{"formula": "LaY4Cd", "sg": "#123", "xc": "DFT-HSE06", "volume of the conventional unit cell (Z = 1) [Å³]": 193.8, "volume per atom [Å³]": 32.30}
{"formula": "SnGeSi2O8", "sg": "#71", "xc": "DFT-PBE", "volume of the conventional unit cell [Å³]": 229.1, "number of formula units Z": 2}
{"formula": "SiSeS", "sg": "#10", "xc": "rVV10", "volume of the conventional unit cell [Å³]": 123.1, "number of formula units Z": 2}
{"formula": "Fe2CoPd2", "sg": "#107", "xc": "PET-OMat-S (machine-learned potential)", "volume of the conventional unit cell [Å³]": 133.1, "number of atoms in the cell": 10}
{"formula": "InGa5P3As3", "sg": "#6", "xc": "MACE-MPA-0+D3(BJ) (machine-learned potential)", "volume of the conventional unit cell [Å³]": 268.5, "number of formula units Z": 1}
{"formula": "Ti53PdC27N27", "sg": "P1", "xc": "DFT-r2SCAN", "volume of the conventional unit cell [Å³]": 1063, "number of atoms in the cell": 108, "volume per atom [Å³]": 9.840}
{"formula": "Ga2SeS", "sg": "#187", "xc": "r2SCAN+rVV10", "volume of the conventional unit cell (8 atoms) [Å³]": 184.3, "volume per atom [Å³]": 23.04}
{"formula": "HfPdCuSi2", "sg": "I-4m2", "xc": "BEEF-vdW", "volume of the conventional unit cell [Å³]": 151.4, "number of atoms in the cell": 10}
{"formula": "CaNiGe", "sg": "#62", "xc": "DFT-r2SCAN", "volume of the conventional unit cell [Å³]": 213.7, "number of formula units Z": 4, "volume per atom [Å³]": 17.81}
{"formula": "BeCdHg4Zn2Te8", "sg": "#8", "xc": "DFT-r2SCAN", "volume of the conventional unit cell [Å³]": 1023, "number of atoms in the cell": 32}
{"formula": "ScTiRu", "sg": "Pmmm", "xc": "DFT-r2SCAN", "volume of the conventional unit cell [Å³]": 205.4, "number of atoms in the cell": 12}
{"formula": "Au4CuIn2Sn", "sg": "Pmm2", "xc": "DFT-r2SCAN", "volume of the conventional unit cell (8 atoms) [Å³]": 159.8}
{"formula": "MgBi2O6", "sg": "#12", "xc": "DFT-r2SCAN", "volume of the conventional unit cell [Å³]": 246.0, "number of formula units Z": 2}
{"formula": "ZrMoCN", "sg": "#156", "xc": "DFT (LDA)", "volume of the conventional unit cell [Å³]": 44.60, "number of atoms in the cell": 4}
{"formula": "Cr3Ir", "sg": "#221", "xc": "DFT-r2SCAN", "volume of the conventional unit cell [Å³]": 48.86, "number of formula units Z": 1}
{"formula": "CsRbI2", "sg": "#123", "xc": "DFT-PBEsol", "volume of the conventional unit cell (4 atoms) [Å³]": 175.5}
{"formula": "GeP2", "sg": "#205", "xc": "TM", "volume of the conventional unit cell (Z = 4) [Å³]": 203.9}
{"formula": "Cu2CdGeTeSe3", "sg": "#8", "xc": "DFT-r2SCAN", "volume of the conventional unit cell [Å³]": 390.6, "number of atoms in the cell": 16}
{"formula": "ZrNbMo2", "sg": "#10", "xc": "SevenNet-l3i5 (machine-learned potential)", "volume of the conventional unit cell [Å³]": 71.15, "number of formula units Z": 1}
{"formula": "CrTe2", "sg": "Fd-3m", "xc": "DFT-PBE", "volume of the conventional unit cell [Å³]": 1298, "number of formula units Z": 16, "volume per atom [Å³]": 27.04}
{"formula": "Ge3SiO8", "sg": "#10", "xc": "PET-OMat-S+D3(BJ) (machine-learned potential)", "volume of the conventional unit cell [Å³]": 109.8, "number of formula units Z": 1}
{"formula": "SbN9", "sg": "#148", "xc": "HSE06+D3", "volume of the conventional unit cell (hexagonal axes) [Å³]": 904.5, "number of formula units Z": 6}
{"formula": "BaSrPCl", "sg": "#160", "xc": "DFT (LDA)", "volume of the conventional unit cell (hexagonal axes, Z = 3) [Å³]": 359.7}
{"formula": "Mn3GaN", "sg": "#123", "xc": "DFT-HSE06", "remark": "not the ground state", "volume of the conventional unit cell (Z = 1) [Å³]": 69.50, "volume per atom [Å³]": 13.90}
{"formula": "PbHgSe", "sg": "#67", "xc": "r2SCAN+rVV10", "volume of the conventional unit cell (Z = 4) [Å³]": 337.3}
{"formula": "Ba3Al2TiO8", "sg": "#8", "xc": "MACE-MPA-0 (machine-learned potential)", "volume of the conventional unit cell [Å³]": 436.7, "number of atoms in the cell": 28}
{"formula": "Ba2LaLuGa2O8", "sg": "P21", "xc": "DFT-r2SCAN", "volume of the conventional unit cell (28 atoms) [Å³]": 403.2, "volume per atom [Å³]": 14.40}
{"formula": "CoPt7", "sg": "#139", "xc": "DFT-HSE06", "volume of the conventional unit cell (Z = 2) [Å³]": 238.6, "volume per atom [Å³]": 14.91}
{"formula": "LiMg2TcN4", "sg": "Pna21", "xc": "DFT-r2SCAN", "volume of the conventional unit cell (32 atoms) [Å³]": 397.8}
{"formula": "PbCd4S3Se2", "sg": "#160", "xc": "DFT-r2SCAN", "volume of the conventional unit cell (hexagonal axes) [Å³]": 853.6, "number of atoms in the cell": 30}
{"formula": "Mg3Ru2", "sg": "P4132", "xc": "DFT-r2SCAN", "volume of the conventional unit cell [Å³]": 330.0, "number of formula units Z": 4}
{"formula": "FePd2Rh", "sg": "#119", "xc": "DFT-r2SCAN", "remark": "doubtful", "volume of the conventional unit cell (8 atoms) [Å³]": 113.1}